First-principles data

Formula & Symmetry & Method & Result \\
\hline
SnBa5S6 & C2/m, No. 12 & r2SCAN & conventional cell volume 761.8 Å³; number of atoms in the cell 24 \\
CsSb3Te2 & C2, No. 5 & r2SCAN+rVV10 & unit-cell volume (12 atoms) 439.4 Å³ \\
Sn2V5Nb & P-4m2, No. 115 & PBE & unit-cell volume 127.3 Å³; number of formula units Z 1 \\
mercury(II) iodide & P42/mnm, No. 136 & r2SCAN+D4 & volume of the unit cell (Z = 2) 251.4 Å³ \\